Compound & Symmetry & Method & Magnetization [T] \\
\hline
CrTaMoO6 & C2/c & r2SCAN+U & 0.59 \\